SCAN predicts that Mg₂PtPd (P4/mmm) has a unit cell volume of 60.28 Å³, a number of formula units Z of 1 and a volume per atom of 15.07 Å³.
GFN1-xTB (tight binding) gives zirconium disulphide (ZrS₂) (Pa-3) a unit cell volume (12 atoms) of 249.6 Å³ and a volume per atom of 20.80 Å³.
LDA predicts that lonsdaleite elemental silicon has a cell volume (4 atoms) of 79.45 Å³.
r²SCAN predicts that tetratin triphosphide (Sn₄P₃) (R-3m) has a volume of the conventional unit cell (hexagonal axes, 21 atoms) of 489.7 Å³.
PBE gives BaMg₂Sb₂ (P-3m1) a cell volume (Z = 1) of 164.3 Å³ and a volume per atom of 32.86 Å³.
rVV10 predicts that C5RuSe5 (C2/c) has a volume of the conventional unit cell of 1105 Å³ and a number of formula units Z of 4.
r²SCAN gives Li₂CdSiS₂Se₂ (Pm) a volume of the conventional unit cell of 354.1 Å³ and a number of atoms in the cell of 16.
r²SCAN predicts that Li₂GeSe₃ (Amm2) has a unit-cell volume (12 atoms) of 264.7 Å³.
LDA gives K2AgLiTeSe (I212121) a unit cell volume (Z = 4) of 617.6 Å³ and a volume per atom of 25.73 Å³.
HSE06 predicts that Mg2Y3Al (P-3m1) has a unit-cell volume of 155.6 Å³ and a number of atoms in the cell of 6.
r²SCAN predicts that Cr2GeC (R-3m) has a volume of the unit cell (hexagonal axes) of 145.0 Å³ and a number of formula units Z of 3.
PET-OMAD-S (machine-learned potential) predicts that B2 ScPt (Pm-3m) has a conventional cell volume of 34.60 Å³, a number of atoms in the cell of 2 and a volume per atom of 17.30 Å³.
BEEF-vdW gives CoGa₂ (P4/mmm) a volume of the unit cell of 46.03 Å³, a number of formula units Z of 1 and a volume per atom of 15.34 Å³.
LDA gives W₃B₂ (P4/mbm) a volume of the conventional unit cell (10 atoms) of 111.7 Å³.
r²SCAN predicts that trigonal yttrium oxide sulfide has a conventional cell volume of 82.20 Å³ and a number of formula units Z of 1.
PBEsol predicts that Rh3Ni3Ag2Al8 (P4/mmm) has a unit cell volume (Z = 1) of 213.3 Å³.
PET-OMat-S (machine-learned potential) gives Pt₄Mg₅Ga (C2/m) a unit cell volume of 368.9 Å³ and a number of atoms in the cell of 20.
r2SCAN+rVV10 predicts that rubidium germanium trichloride (RbGeCl₃) (R3m) has a volume of the conventional unit cell (hexagonal axes) of 442.2 Å³, a number of atoms in the cell of 15 and a volume per atom of 29.48 Å³.
r²SCAN gives NaPdCd2 (Fm-3m) a unit cell volume of 302.4 Å³ and a number of atoms in the cell of 16.
r²SCAN predicts that Cd₃ZnIn₂ (P4/mmm) has a cell volume V of 131.5 Å³, a number of atoms in the cell of 6 and a volume per atom of 21.91 Å³.
MACE-MPA-0 (machine-learned potential) predicts that GeSn₃ (Pmmn) has a conventional cell volume of 259.5 Å³ and a number of formula units Z of 2.
HSE06 gives Cs2Au2SeS5 (C2) a unit cell volume (20 atoms) of 663.2 Å³.
PET-OMAD-S (machine-learned potential) gives Pb2Cd3SnS6 (P3m1) a volume of the conventional unit cell of 266.4 Å³ and a number of formula units Z of 1.
r²SCAN predicts that CuCaP (P-62m) has a conventional cell volume (9 atoms) of 157.1 Å³.
r²SCAN predicts that potassium nitrite (KNO₂) (Imm2) has a cell volume of 151.8 Å³, a number of atoms in the cell of 8 and a volume per atom of 18.97 Å³.
r²SCAN gives ScZr₂C₂N (Immm) a volume of the conventional unit cell of 151.1 Å³ and a number of atoms in the cell of 12.
r2SCAN+rVV10 gives TiVGe (P4/nmm) a conventional cell volume (6 atoms) of 89.52 Å³.
PBE gives fcc platinum a unit-cell volume (4 atoms) of 62.53 Å³.
r²SCAN predicts that SrAgCuSi₂ (I-4m2) has a cell volume V (Z = 2) of 187.7 Å³.
PET-OMAD-S+D3(BJ) (machine-learned potential) predicts that HfZrSn₂S₈ (Pm) has a conventional cell volume of 249.9 Å³ and a number of atoms in the cell of 12.
r²SCAN predicts that LaNpO₅ (C2/c) has a unit cell volume of 476.8 Å³, a number of formula units Z of 4 and a volume per atom of 17.03 Å³.
PBEsol predicts that AlGa₃P₄ (P-43m) has a volume of the conventional unit cell (8 atoms) of 161.5 Å³.